Calculated properties

We ran r2SCAN on monoclinic Na3Mg2SbO6 (C2/m) and found that its volume of the unit cell is 263.5 Å³, its number of atoms in the cell is 24 and its volume per atom is 10.98 Å³.
We ran r2SCAN on langasite-type Ca3Ga3NbSi2O14 and found that its volume of the unit cell is 282.7 Å³ and its number of formula units Z is 1.
When Fe4As4Te3Se (P1) is calculated with PBEsol, the volume of the unit cell is 203.2 Å³ and the number of formula units Z is 1.
We ran r²SCAN+rVV10 on Cd(SH)Br (P63mc) and found that its volume of the unit cell (Z = 2) is 172.6 Å³.
When cotunnite-type ZrO2 (Pnma) is calculated with PET-OMat-S (machine-learned potential), the volume of the unit cell is 123.8 Å³ and the number of formula units Z is 4.
When B3 TiC is calculated with MS2, the volume of the unit cell (Z = 4) is 105.1 Å³.
When hexagonal CaAuP (P63/mmc) is calculated with PBEsol, the volume of the unit cell is 121.5 Å³ and the number of formula units Z is 2.
We ran r2SCAN on Cd2STe (R-3m) and found that its volume of the unit cell (hexagonal axes) is 290.5 Å³, its number of formula units Z is 3 and its volume per atom is 24.21 Å³.
When AuZn6Ga12 (R-3) is calculated with r2SCAN, the volume of the unit cell (hexagonal axes) is 1007 Å³, the number of formula units Z is 3 and the volume per atom is 17.66 Å³.
We ran r2SCAN on tetragonal Ca2Ru2SnSi (P4mm) and found that its volume of the unit cell (6 atoms) is 131.8 Å³ and its volume per atom is 21.97 Å³.
When tetragonal BaCaF4 (P4/mmm) is calculated with r2SCAN, the volume of the unit cell is 98.88 Å³ and the number of formula units Z is 1.
We ran PBE on rhombohedral MnRhIrSi (R-3m) and found that its volume of the unit cell (hexagonal axes, Z = 6) is 324.2 Å³.
We ran SevenNet-0 (machine-learned potential) on hexagonal MgGdGa (P-62m) and found that its volume of the unit cell is 209.6 Å³ and its number of formula units Z is 3.
We ran SevenNet-0 (machine-learned potential) on tetragonal SrRhSi (P4/nmm) (remark: doubtful: it relaxed to a cell whose proportions differ from the given one's by over 8%) and found that its volume of the unit cell is 136.8 Å³ and its number of formula units Z is 2.
We ran PBEsol on cubic FeGaGe (F-43m) and found that its volume of the unit cell is 175.0 Å³, its number of atoms in the cell is 12 and its volume per atom is 14.58 Å³.
We ran r2SCAN on PtInSi2 (P2/m) and found that its volume of the unit cell (80 atoms) is 1561 Å³ and its volume per atom is 19.51 Å³.
When cubic AcIr3B (Pm-3m) is calculated with r²SCAN+rVV10, the volume of the unit cell (5 atoms) is 81.60 Å³.
We ran rMS-RPBEl on tetragonal Ca6SnSiO2 (P4/mmm) and found that its volume of the unit cell (10 atoms) is 226.3 Å³ and its volume per atom is 22.63 Å³.
When orthorhombic PbTiSiO5 (Fmmm) is calculated with r2SCAN, the volume of the unit cell is 920.3 Å³ and the number of formula units Z is 8.
When monoclinic MgZr2SnO6 (P21/m) is calculated with r²SCAN+rVV10, the volume of the unit cell (40 atoms) is 505.2 Å³.
We ran PET-OMat-S (machine-learned potential) on trigonal MgYAu2Zn2 (P-3m1) and found that its volume of the unit cell (Z = 1) is 116.0 Å³.
When monoclinic PtI2Br (C2/c) is calculated with PBEsol (remark: doubtful: it relaxed to a cell whose proportions differ from the given one's by over 8%), the volume of the unit cell (32 atoms) is 985.7 Å³ and the volume per atom is 30.80 Å³.
When orthorhombic Ba(ClO3)2 (Fdd2) is calculated with r2SCAN, the volume of the unit cell is 1223 Å³, the number of atoms in the cell is 72 and the volume per atom is 16.98 Å³.
We ran LDA on orthorhombic CaAg2GeS4 (I222) and found that its volume of the unit cell (Z = 2) is 322.5 Å³ and its volume per atom is 20.16 Å³.
We ran rev-vdW-DF2 on zircon-type DyVO4 and found that its volume of the unit cell is 320.6 Å³, its number of formula units Z is 4 and its volume per atom is 13.36 Å³.
When rhombohedral La2AgGaO6 (R-3) is calculated with r2SCAN, the volume of the unit cell (hexagonal axes) is 384.3 Å³ and the number of atoms in the cell is 30.
When CdI2-type PdTe2 is calculated with CHGNet 0.3.0 (machine-learned potential), the volume of the unit cell (3 atoms) is 76.33 Å³.
When rhombohedral RbInI4 (R3c) is calculated with r²SCAN+rVV10, the volume of the unit cell (hexagonal axes, 108 atoms) is 4914 Å³.
We ran r2SCAN on tetragonal Sr2CuCoO5 (I4mm) and found that its volume of the unit cell (Z = 2) is 227.9 Å³ and its volume per atom is 12.66 Å³.
When rhombohedral Na4Tb3ScS8 (R-3m) is calculated with r2SCAN, the volume of the unit cell (hexagonal axes, Z = 3) is 1064 Å³ and the volume per atom is 22.17 Å³.
We ran r2SCAN on CaBiF5 (C2/c) and found that its volume of the unit cell is 376.3 Å³, its number of formula units Z is 4 and its volume per atom is 13.44 Å³.
We ran PBEsol on In2Al4PSb5 (P3m1) and found that its volume of the unit cell (12 atoms) is 352.9 Å³.